## CsMnCl<sub>3</sub>·2H<sub>2</sub>O (Pcca, #54)
r2SCAN+U results
vibrational Helmholtz free energy at 50 K: 135 meV/atom
vibrational Helmholtz free energy at 100 K: 131 meV/atom
vibrational Helmholtz free energy at 200 K: 115 meV/atom
vibrational Helmholtz free energy at 298 K: 92 meV/atom
vibrational Helmholtz free energy at 600 K: -11 meV/atom
vibrational Helmholtz free energy at 1000 K: -196 meV/atom